Within DFT-HSE06, Na3Ag3Mn3Te5S (Cm) (close pair) (remark: not the ground state) is found to have a minimum distance between the two sulfur atoms of 4.178 angstrom.